Computed values

MACE-MPA-0 (machine-learned potential) gives tetragonal scheelite bismuth vanadium tetraoxide a cell volume (Z = 4) of 315.3 Å³.
r²SCAN+D3(BJ) predicts that WReS₄ in P2₁/m has a cell volume (12 atoms) of 219.7 Å³.
PBE+U gives cubic PbTiO3 in Pm-3m a cell volume (Z = 1) of 63.41 Å³.
DFT-PBEsol predicts that Co₂In₃MnS₈ in R3̄m has a cell volume (hexagonal axes) of 793.4 Å³ and a number of formula units Z of 3.
r²SCAN+rVV10 gives InSn6Te8 in R-3 a cell volume (hexagonal axes, 45 atoms) of 1534 Å³.
r²SCAN+rVV10 gives antifluorite diberyllium carbide a cell volume of 81.00 Å³, a number of formula units Z of 4 and a volume per atom of 6.750 Å³.
optB88-vdW gives SrPdAuAsSb in P4/nmm a cell volume (Z = 2) of 234.7 Å³.
DFT-PBEsol predicts that HfAu₂ in I4/mmm has a cell volume (6 atoms) of 107.2 Å³.